Compound & Symmetry & Functional & Result \\
\hline
Hg$_{2}$Mg$_{4}$TeS$_{5}$ & P1, no. 1 & PET-OMAD-S (machine-learned potential) & unit cell volume 298.2 Å³; number of formula units Z 1 \\
half-Heusler NiHfSi & - & r²SCAN & unit-cell volume 189.3 Å³; number of formula units Z 4 \\
Ti$_{2}$Ca$_{3}$O$_{7}$ & Cmc2$_{1}$, no. 36 & r²SCAN & unit-cell volume 574.9 Å³; number of atoms in the cell 48 \\
InGaTe2 & P-6m2 & LDA & unit cell volume 248.3 Å³; number of formula units Z 2 \\